DFT results

compound & space group & system & theory & remark & result \\
\hline
Y$_{2}$RuIr & P4/mmm & - & r²SCAN & - & energy above hull 52 meV/atom; cohesive energy 6.01 eV/atom; states at Fermi level 0.44 per eV per atom; unenhanced Sommerfeld coefficient 4.20 mJ/(mol K²); density 9.93 g/cm³; formation energy with spin-orbit coupling -0.580 eV/atom \\
Ba2HOAt & C2/m & - & r²SCAN+rVV10 & - & isochoric heat capacity (50 K) 52.0 J/(mol K); isochoric heat capacity (100 K) 74.5 J/(mol K); isochoric heat capacity (200 K) 93.0 J/(mol K); isochoric heat capacity (298 K) 103.0 J/(mol K); isochoric heat capacity (600 K) 117.0 J/(mol K); isochoric heat capacity (1000 K) 121.5 J/(mol K) \\
Hf$_{5}$MoCo$_{4}$ & P4/mmm & - & PBEsol+DMFT & - & electronic heat capacity coefficient γ 42.93 mJ/(mol K²) \\
barium vanadium sulfide (BaVS3) & Pm-3m & P = 2 GPa & PBEsol+DMFT & - & electronic heat capacity coefficient γ 8.240 mJ/(mol K²) \\
Ca$_{2}$NiMnO$_{6}$ & P312 & - & r²SCAN+U & - & isochoric heat capacity (50 K) 17 J/(mol K); isochoric heat capacity (100 K) 61 J/(mol K); isochoric heat capacity (200 K) 139 J/(mol K); isochoric heat capacity (298 K) 184 J/(mol K); isochoric heat capacity (600 K) 230 J/(mol K); isochoric heat capacity (1000 K) 242 J/(mol K) \\
W$_{5}$MoN$_{6}$ & P3m1 & - & PBEsol+DMFT & - & electronic heat capacity coefficient γ 21.35 mJ/(mol K²) \\
GeCl & R-3m & - & harmonic phonons in HSE06+D3 (as a correction to r²SCAN+rVV10's) & relaxed again to a c axis 8% shorter than its try's & vibrational entropy at 298 K by HSE06 75.2 J/(mol K); harmonic heat capacity at 298 K by HSE06 45.6 J/(mol K); lowest phonon among the waves that double the cell (negative if imaginary) by HSE06 16 cm⁻¹; ratio of the lowest phonon gap's upper edge to its lower (1 if there is no gap) by HSE06 1.07; highest phonon at Γ without the LO shift by HSE06 435 cm⁻¹; most imaginary phonon (negative, or 0 if there is none) by HSE06 0 cm⁻¹ \\
Sc$_{2}$ZrRh$_{3}$Ge$_{3}$ & Amm2 & - & r²SCAN & - & energy above hull 3 meV/atom; cohesive energy 5.67 eV/atom; states at Fermi level 0.49 per eV per atom; unenhanced Sommerfeld coefficient 10.35 mJ/(mol K²); density 7.92 g/cm³ \\